cubic ordered Zn0.25Cd0.75Te in P-43m, cubic by Stillinger-Weber (force field) -> unit cell volume (8 atoms) 260.1 Å³
monoclinic Si2O3Cl2 in C2, monoclinic by r²SCAN+rVV10 -> unit-cell volume 560.3 Å³, number of atoms in the cell 28
orthorhombic AuCa3 in Pnma, orthorhombic by DFT (r2SCAN) -> volume of the conventional unit cell 527.0 Å³, number of atoms in the cell 16
BaAg2VS4 in I222 by hybrid DFT (HSE06) -> volume of the conventional unit cell (16 atoms) 384.1 Å³
ReGaAl in I4mm by DFT (r2SCAN) -> cell volume (6 atoms) 86.34 Å³
hcp Au in P63/mmc by TM -> unit cell volume 34.27 Å³, number of atoms in the cell 2
Ag4Cu3Al in Pmm2 by EAM (force field) -> conventional cell volume (Z = 1) 123.0 Å³, volume per atom 15.37 Å³
tetragonal Ni12P5 by DFT (r2SCAN) -> cell volume (Z = 2) 366.2 Å³
monoclinic CoZrSi in P2_1/m, monoclinic by MACE-MPA-0 (machine-learned potential) -> unit cell volume 268.6 Å³, number of formula units Z 6
HfMo2CN2 in P3m1 by LAK -> unit cell volume (6 atoms) 66.29 Å³
monoclinic PuH2CP2O6 in C2/m, monoclinic by r²SCAN+U -> volume of the unit cell 560.6 Å³, number of atoms in the cell 48, volume per atom 11.68 Å³
orthorhombic Al3BAs4 in Pmm2, orthorhombic by SevenNet-0 (machine-learned potential) -> volume of the conventional unit cell 167.3 Å³, number of atoms in the cell 8